First-principles data

[LDA] marcasite-type FeSe2 (Pnnm): cell volume = 93.09 Å³, number of atoms in the cell = 6, volume per atom = 15.51 Å³
[r²SCAN] La2Ru4ZnSn3 (P-4m2, #115): unit cell volume = 213.0 Å³, number of formula units Z = 1
[OFR2] YMo2B6 (P6/mmm): cell volume (9 atoms) = 86.48 Å³
[r²SCAN] Ta2MoCN2 (Ama2, #40): unit cell volume = 271.6 Å³, number of formula units Z = 4
[LDA] CaCAs2 (R-3m, #166): unit-cell volume (hexagonal axes, 12 atoms) = 337.4 Å³
[r²SCAN] Zr2WN4 (C2/m, #12): volume of the conventional unit cell (Z = 2) = 171.6 Å³
[AM05] KYS2 (R-3m, #166): cell volume (hexagonal axes, Z = 3) = 306.1 Å³
[r2SCAN+rVV10] Li3LaI6 (C2/m, #12): unit cell volume (20 atoms) = 693.4 Å³
[PBE+D3(BJ)] bcc Sb: unit cell volume = 53.13 Å³, number of atoms in the cell = 2
[BEEF-vdW] MgZn3S2Se2 (R3m): volume of the unit cell (hexagonal axes, 24 atoms) = 550.9 Å³
[MACE-MPA-0 (machine-learned potential)] tetragonal BaO2 (I4/mmm, #139): conventional cell volume (6 atoms) = 104.4 Å³, volume per atom = 17.41 Å³
[optB86b-vdW] CoNi (C2/m): unit cell volume (8 atoms) = 84.74 Å³
[HSE] KRbGeI4 (Cmcm, #63): volume of the unit cell (Z = 4) = 1256 Å³
[HSE] NbMnPtAl (F-43m, #216): cell volume V = 254.2 Å³, number of formula units Z = 4, volume per atom = 15.89 Å³
[r²SCAN] NbSi3C4 (R3m, #160): unit cell volume (hexagonal axes, 24 atoms) = 271.4 Å³, volume per atom = 11.31 Å³
[LDA] Al (Fm-3m, #225): unit cell volume (4 atoms) = 63.19 Å³
[PET-OMat-S (machine-learned potential)] InGa4P2As3 (I-4m2, #119): volume of the unit cell = 474.2 Å³, number of formula units Z = 2
[r²SCAN] SeOBr2 (P-1): unit-cell volume = 235.9 Å³, number of atoms in the cell = 8
[WC] GaSb-I: cell volume V (8 atoms) = 233.3 Å³, volume per atom = 29.16 Å³
[LDA] HfPdGe (F-43m, #216): volume of the unit cell (Z = 4) = 217.6 Å³, volume per atom = 18.13 Å³
[r²SCAN] MnP-type PtGe (Pnma, #62): cell volume = 131.3 Å³, number of atoms in the cell = 8, volume per atom = 16.41 Å³
[GGA-PBEsol] K2TiO3 (Imm2, #44): unit cell volume (12 atoms) = 184.4 Å³
[HSE] Y2CdS4 thiospinel: unit cell volume (Z = 8) = 1422 Å³, volume per atom = 25.39 Å³
[r2SCAN+rVV10] C7H8BNO2 (P212121, #19): unit cell volume (Z = 4) = 672.6 Å³, volume per atom = 8.850 Å³